DFT results

1. FeNi5Pd6 (P2/m, No. 10): r²SCAN + spin-orbit coupling spin magnetisation 0.71 T
2. CrMn6Co5 (Cmmm, No. 65): r²SCAN + spin-orbit coupling spin magnetisation 1.74 T
3. Nb2CrIr9 (P4/mmm, No. 123): r²SCAN + spin-orbit coupling spin magnetisation 0.10 T
4. Fe4Ni3Si (Immm, No. 71): r²SCAN + spin-orbit coupling spin magnetisation 1.67 T